We ran r2SCAN+rVV10 on LaMg₂Sb₂ (P-3m1, #164) and found that its quadrupole coupling size (Mg) is 0.223 MHz, its highest NQR line (Mg) is 0.067 MHz, its field gradient Vzz (Sb) is -0.95 ×10²¹ V/m², its field gradient's asymmetry (Sb) is 0.00, its quadrupole coupling size (Sb) is 12.4 MHz and its highest NQR line (Sb) is 3.73 MHz.

When LiSr2ScB4O10 (P21/c) is calculated with DFT (r2SCAN), the quadrupole coupling size (Sc) is 11.7 MHz and the highest NQR line (Sc) is 2.44 MHz.

We ran DFT (r2SCAN) on La₂InGa₄Al₃ (P-4m2, #115) and found that its quadrupole coupling size (In) is 137 MHz and its highest NQR line (In) is 22.8 MHz.

We ran DFT (r2SCAN) on TiPd₃In₂ (P4/mmm, #123) and found that its quadrupole coupling size (In) is 124 MHz and its highest NQR line (In) is 20.7 MHz.

When CsGdMnS3 (Cmcm) is calculated with r2SCAN+rVV10, the quadrupole coupling size (Gd) is 249 MHz, the highest NQR line (Gd) is 130 MHz, the field gradient Vzz (Mn) is -4.07 ×10²¹ V/m², the field gradient's asymmetry (Mn) is 0.41, the quadrupole coupling size (Mn) is 32.4 MHz and the highest NQR line (Mn) is 9.43 MHz.

We ran DFT (r2SCAN) on Sc₂ZrFe₉ (R-3m, #166) and found that its quadrupole coupling size (Zr) is 31.2 MHz and its highest NQR line (Zr) is 9.36 MHz.

We ran r2SCAN+rVV10 on ordered BaI₀.₅Cl₁.₅ (P-4m2, #115) and found that its quadrupole coupling size (I) is 54.7 MHz and its highest NQR line (I) is 16.4 MHz.

When MoFe₂GaN (P4/mmm, #123) is calculated with DFT (r2SCAN), the quadrupole coupling size (N) is 1.07 MHz and the highest NQR line (N) is 0.804 MHz.

We ran DFT (r2SCAN) on CaRh₂PdB (P4/mmm, #123) and found that its quadrupole coupling size (B) is 0.394 MHz and its highest NQR line (B) is 0.197 MHz.

When SrZn₃Al (I4mm, #107) is calculated with DFT (r2SCAN), the quadrupole coupling size (Al) is 2.38 MHz and the highest NQR line (Al) is 0.714 MHz.

When LaAgOS (P4/nmm, #129) is calculated with DFT (r2SCAN), the quadrupole coupling size (S) is 5.63 MHz and the highest NQR line (S) is 2.81 MHz.

When Cs₂LiMnO₄ (Cmc2₁, #36) is calculated with r2SCAN+U, the quadrupole coupling size (Mn) is 6.41 MHz and the highest NQR line (Mn) is 1.91 MHz.

When Cs₃Sr(BO₃)₂ (P-3m1, #164) is calculated with DFT (r2SCAN), the quadrupole coupling size (B) is 2.59 MHz, the highest NQR line (B) is 1.30 MHz, the field gradient Vzz (O) is 2.74 ×10²¹ V/m², the field gradient's asymmetry (O) is 0.17, the quadrupole coupling size (O) is 1.69 MHz and the highest NQR line (O) is 0.505 MHz.

We ran DFT (r2SCAN) on Ac3UO6Cl3 (P63/m) and found that its quadrupole coupling size (O) is 0.730 MHz, its highest NQR line (O) is 0.206 MHz, its field gradient Vzz (Cl) is -1.96 ×10²¹ V/m², its field gradient's asymmetry (Cl) is 0.48, its quadrupole coupling size (Cl) is 3.87 MHz and its highest NQR line (Cl) is 2.01 MHz.

We ran r2SCAN+U+rVV10 on CoS₂O₆F₂ (P-3, #147) and found that its quadrupole coupling size (S) is 13.4 MHz, its highest NQR line (S) is 6.70 MHz, its field gradient Vzz (O) is 13.7 ×10²¹ V/m², its field gradient's asymmetry (O) is 0.17, its quadrupole coupling size (O) is 8.49 MHz and its highest NQR line (O) is 2.53 MHz.

We ran r2SCAN+U on BaLaPuO₆ (P-31c, #163) and found that its quadrupole coupling size (La) is 95.7 MHz, its highest NQR line (La) is 20.5 MHz, its field gradient Vzz (O) is 4.74 ×10²¹ V/m², its field gradient's asymmetry (O) is 0.07, its quadrupole coupling size (O) is 2.94 MHz and its highest NQR line (O) is 0.880 MHz.

When LiLaEuS₃ (C2/m, #12) is calculated with DFT (r2SCAN), the quadrupole coupling size (La) is 3.83 MHz, the highest NQR line (La) is 0.776 MHz, the field gradient Vzz (Eu) is -6.36 ×10²¹ V/m², the field gradient's asymmetry (Eu) is 0.77, the quadrupole coupling size (Eu) is 139 MHz and the highest NQR line (Eu) is 38.2 MHz.

We ran DFT (r2SCAN) on W₆MoCr (Cmmm, #65) and found that its quadrupole coupling size (Cr) is 0.607 MHz and its highest NQR line (Cr) is 0.304 MHz.

When HfTa₂Ru (Immm, #71) is calculated with DFT (r2SCAN), the quadrupole coupling size (Ta) is 729 MHz, the highest NQR line (Ta) is 155 MHz, the field gradient Vzz (Ru) is 5.30 ×10²¹ V/m², the field gradient's asymmetry (Ru) is 0.95, the quadrupole coupling size (Ru) is 59.0 MHz and the highest NQR line (Ru) is 15.7 MHz.

When K₅CuO₂Se (P4/mmm, #123) is calculated with r2SCAN+rVV10, the quadrupole coupling size (O) is 3.48 MHz, the highest NQR line (O) is 1.05 MHz, the field gradient Vzz (Se) is -0.015 ×10²¹ V/m² and the field gradient's asymmetry (Se) is 0.00.

We ran DFT (r2SCAN) on Y₄Ni₂GaGe₄ (C2/m, #12) and found that its quadrupole coupling size (Ga) is 25.3 MHz and its highest NQR line (Ga) is 13.1 MHz.

We ran DFT (r2SCAN) on Sc₂Ti₂SbAs (I4mm, #107) and found that its quadrupole coupling size (Sb) is 60.4 MHz, its highest NQR line (Sb) is 18.1 MHz, its field gradient Vzz (As) is 0.41 ×10²¹ V/m², its field gradient's asymmetry (As) is 0.68, its quadrupole coupling size (As) is 3.07 MHz and its highest NQR line (As) is 1.65 MHz.

We ran r2SCAN+rVV10 on PdInBi₃ (C2/m, #12) and found that its quadrupole coupling size (In) is 292 MHz and its highest NQR line (In) is 48.0 MHz.

We ran r2SCAN+rVV10 on SrSbS₂F (P4/nmm, #129) and found that its quadrupole coupling size (Sb) is 342 MHz, its highest NQR line (Sb) is 103 MHz, its field gradient Vzz (F) is 1.23 ×10²¹ V/m² and its field gradient's asymmetry (F) is 0.00.

We ran r2SCAN+rVV10 on RbLi₂(NH₂)₃ (Cmcm, #63) and found that its quadrupole coupling size (Li) is 0.214 MHz and its highest NQR line (Li) is 0.110 MHz.

When RbV₂O₄(IO₃)₃ (Ima2, #46) is calculated with DFT (r2SCAN), the quadrupole coupling size (V) is 8.72 MHz and the highest NQR line (V) is 1.71 MHz.

We ran r2SCAN+U on Y2MnO4(AsO4) (I-4m2) and found that its quadrupole coupling size (As) is 26.8 MHz and its highest NQR line (As) is 13.4 MHz.

When Rb₂ThBr₄Cl₂ (C2/m, #12) is calculated with r2SCAN+rVV10, the quadrupole coupling size (Th) is 1104 MHz, the highest NQR line (Th) is 323 MHz, the field gradient Vzz (Br) is -2.65 ×10²¹ V/m², the field gradient's asymmetry (Br) is 0.92, the quadrupole coupling size (Br) is 19.8 MHz and the highest NQR line (Br) is 11.2 MHz.

When NaZnHP₂O₇ (P-1, #2) is calculated with DFT (r2SCAN), the quadrupole coupling size (Zn) is 6.40 MHz, the highest NQR line (Zn) is 1.82 MHz, the field gradient Vzz (H) is 1.49 ×10²¹ V/m², the field gradient's asymmetry (H) is 0.22, the quadrupole coupling size (H) is 0.103 MHz and the highest NQR line (H) is 0.083 MHz.

We ran r2SCAN+rVV10 on RbLiMgPo₂ (I-4m2, #119) and found that its quadrupole coupling size (Li) is 0.011 MHz, its highest NQR line (Li) is 0.006 MHz, its field gradient Vzz (Mg) is 0.25 ×10²¹ V/m², its field gradient's asymmetry (Mg) is 0.00, its quadrupole coupling size (Mg) is 1.22 MHz and its highest NQR line (Mg) is 0.365 MHz.

When BaSrAg₂Bi₂ (P-3m1, #164) is calculated with r2SCAN+rVV10, the quadrupole coupling size (Sr) is 3.19 MHz, the highest NQR line (Sr) is 0.531 MHz, the field gradient Vzz (Ag) is 14.1 ×10²¹ V/m², the field gradient's asymmetry (Ag) is 0.00, the field gradient Vzz (Bi) is -32.6 ×10²¹ V/m² and the field gradient's asymmetry (Bi) is 0.00.

When KZn₂(BO₃)Cl₂ (R32, #155) is calculated with DFT (r2SCAN), the quadrupole coupling size (Cl) is 18.6 MHz and the highest NQR line (Cl) is 9.30 MHz.